Simulation summary

crystal, space group, system, experiment, functional, remark, result
ZrTi2Fe9, "R-3m, no. 166", -, -, r²SCAN + spin-orbit coupling, -, "orbital moments (spins along a, Ti) -0.019 μB"
BaAgAs, "P63/mmc, no. 194", -, -, r2SCAN, -, r2SCAN gap without the coupling 0.41 eV
Ru2Al3, "I4/mmm, no. 139", "Co replacing Ru (CoRu), 1 out of 10", -, HSEsol, -, density of states within about 0.4 eV of the Fermi level 0.184 states/eV per atom
La2Pd2Ga3, "C2/m, no. 12", -, -, r2SCAN, -, colour CIELAB (L*) 80; colour CIELAB (a*) 0.00; colour CIELAB (b*) 4; colour CIELAB (C*) 4
Mn2MoS2Se4, "P3m1, no. 156", -, -, HSEsol, -, net magnetic moment 0.7 μB/atom
zircon-type NbBO4(110) with a fcc Ag(110) overlayer, -, -, -, r²SCAN+rVV10 with HSE06 band edges, this method failed a lab check: a barrier's change between two metals on one substrate, electron barrier 0.383 eV; hole barrier 3.92 eV
ordered Hf0.75Ti0.25S2, "R-3m, no. 166", -, -, r²SCAN+rVV10, -, nearest neighbours (Ti–S) 2.46 Å; nearest neighbours (Hf–S) 2.53 Å
praseodymium oxytelluride (Pr2O2Te), "I4/mmm, no. 139", "Pr vacancy (VPr), under the most favorable growth conditions for the defect", -, r²SCAN with HSE06 band edges, further charges may be stable, formation energy with Fermi level in mid gap 1.48 eV
Yb2CdO2(SO4), "P-1, no. 2", -, -, r2SCAN, -, states at the Fermi level per eV per atom of its element (Yb 5d) 0.039; states at the Fermi level per eV per atom of its element (Yb 4f) 4.15; states at the Fermi level per eV per atom of its element (Cd 4d) 0.003; states at the Fermi level per eV per atom of its element (S 3p) 0.006; states at the Fermi level per eV per atom of its element (O 2p) 0.044
YHfN2, "R-3m, no. 166", -, -, r2SCAN, -, permittivity at 633 nm (ε1) -5.3; permittivity at 633 nm (ε2) 1.1
NiPd3In4, "Im-3m, no. 229", -, -, PET-OMAD-S (machine-learned potential), -, bulk modulus 129 GPa
SrCaCuZn, "R3m, no. 160", -, -, r²SCAN+rVV10, -, field gradient Vzz (Sr) -1.40 ×10²¹ V/m²; field gradient's asymmetry (Sr) 0.00; quadrupole coupling size (Sr) 10.3 MHz; highest NQR line (Sr) 1.72 MHz; field gradient Vzz (Ca) 0.44 ×10²¹ V/m²; field gradient's asymmetry (Ca) 0.00
Hg2CdSe2S, "Cmc21, no. 36", -, -, r²SCAN+rVV10, without LO-TO splitting, highest zone-center phonon frequency 278 cm-1
ordered InP0.5As0.5, "R3m, no. 160", +1% equibiaxial strain in (0001), -, r2SCAN, without LO-TO splitting, highest zone-center phonon frequency 322 cm-1
ordered Sn0.5Ge0.5O2, "Cmmm, no. 65", T = 600 K, -, r2SCAN, -, frequency below which heat is carried (50%) 113 cm-1; frequency below which heat is carried (90%) 276 cm-1
"hcp Lu(10-10)/α-MoGe2(100) junction, coincidence cell 4", -, -, -, r²SCAN+rVV10, -, work of separation 3.54 J/m²; shortest distance across 2.74 Å; contact potential -1.24 eV
elpasolite Rb2KInF6, -, -, -, r2SCAN, -, bulk over shear modulus 2.74; longitudinal sound speed 3.86 km/s; transverse sound speed 1.91 km/s; mean sound speed 2.15 km/s; Debye temperature 239 K; minimum lattice thermal conductivity 0.60 W/(m K)
Dy/InAs(100) Schottky junction, -, -, -, r²SCAN with HSE06 band edges, this method failed a lab check: a barrier's change between two contacts on one III–V crystal; this method failed a lab check: a barrier's change between two nitrides or other such compounds on Si or Ge; 4f levels left out, electron barrier -0.616 eV; hole barrier 0.865 eV
Ti4Au2CN, P-3m1, -, -, r2SCAN, -, interband ε2 (3 eV) 13; interband ε2 (5 eV) 10
Cs2VF6, "Immm, no. 71", -, -, r²SCAN+U, -, mean phonon frequency (Cs) 58 cm-1; mean phonon frequency (V) 362 cm-1; mean phonon frequency (F) 267 cm-1
Cu(001) in contact with Al2O3(11−20) (corundum type), -, -, "Cu on Al2O3 (amorphous): Schottky barrier for electrons = 3.6 eV (ALD film on (100) Si, not crystallized, internal photoemission)", r²SCAN+rVV10 with HSE06 band edges, -, electron barrier 3.27 eV
RuGa2, "Fddd, no. 70", electrons in the conduction band, -, HSE06 + spin-orbit coupling, -, Seebeck coefficient at 300 K (doping 1e+18 per cm³) -694 μV/K; Seebeck coefficient at 300 K (doping 1e+19 per cm³) -496 μV/K; Seebeck coefficient at 300 K (doping 1e+20 per cm³) -299 μV/K; Seebeck coefficient at 300 K (doping 1e+21 per cm³) -117 μV/K
Li3DySe3, R-3, -, -, r²SCAN shifted to the HSE06 gap, 4f levels left out, onset of direct absorption at 1 per μm 3.81 eV; computed onset above band gap 0.40 eV; onset of direct absorption at 10 per μm 4.10 eV; direct absorption at 589 nm 0.00 per μm; efficiency of an ideal solar cell 0.5 μm thick by direct absorption 0.2 %
K2ZrBr2Cl4, "C2/m, no. 12", -, -, r²SCAN+rVV10, -, hole mass (at 6° from the normal to the bc plane) 2.4 m_e; hole mass (at 6° from c) 5.4 m_e; hole mass (along b) 5.9 m_e
(100) RbNaO surface, "P4/nmm, no. 129", "terminated by a half layer of RbNaO over RbNaO, from the bulk band edges", -, HSE06, -, surface ionization energy 2.8 eV
KNbMoO6, "P3, no. 143", -, -, r2SCAN, -, electron mass (in the ab plane) 3.9 m_e
MnAl3N4, "P-43m, no. 215", -, -, r2SCAN, -, contrast of the reflectance between polarisations at 555 nm 0 points
TiVIr2O8, "Immm, no. 71", -, -, PBEsol, -, lowest optical phonon at the zone centre (negative if imaginary) -144.0 cm⁻¹
KIn3Cr2O8(OH)6, "R-3m, no. 166", -, -, r2SCAN, -, rms displacement along one axis at 298 K (K) 0.156 Å; rms displacement along one axis at 298 K (In) 0.091 Å; rms displacement along one axis at 298 K (Cr) 0.097 Å; rms displacement along one axis at 298 K (O) 0.123 Å; rms displacement along one axis at 298 K (H) 0.171 Å
LaRhF6, "R-3, no. 148", -, -, r²SCAN0, -, computed band gap 5.7 eV
Ir6Sn5B2, "P-62m, no. 189", -, -, r2SCAN, -, interband ε2 (0.5 eV) 24; interband ε2 (0.75 eV) 38; interband ε2 (1 eV) 36; interband ε2 (1.25 eV) 27; interband ε2 (1.5 eV) 17; interband ε2 (2 eV) 17
BiNi2InO6, R3, -, -, r²SCAN+U and HSE06, signs depend on the cell's orientation, piezoelectric stress coefficient (e11) -0.14 C/m²; piezoelectric stress coefficient (e14) -0.01 C/m²; piezoelectric stress coefficient (e15) -0.21 C/m²; piezoelectric stress coefficient (e22) -0.19 C/m²; piezoelectric stress coefficient (e31) 0.24 C/m²; piezoelectric stress coefficient (e33) 0.99 C/m²